Computed values

HfSTe, Bi substituting for Te in a sheet, on 1 of 12 sublattice sites
functional: DFT-PBEsol
calculated widest band gap in the vicinity of the Fermi level: 0.241 eV
calculated energy gap between occupied and unoccupied states: 0.000 eV